Crystal	Symmetry	Method	Result
PaCs3Se8	I-42m	r2SCAN+rVV10	shear modulus μ 9.0 GPa; E 23.3 GPa; Poisson's ratio σ 0.29; crystallographic density D_x 4.91 g/cm^3; bulk modulus under hydrostatic loading 18.6 GPa; elastic anisotropy index Aᵁ 1.0
FeTlSbF6	P1	HSE06 hybrid DFT	calculated band gap 3.73 eV